TaW5 [Cmmm]
functional: r2SCAN
unit cell volume (Z = 2): 194.2 Å³
volume per atom: 16.18 Å³

CdK2O4Si [Pca21]
functional: r2SCAN+rVV10
unit cell volume (Z = 8): 989.4 Å³
volume per atom: 15.46 Å³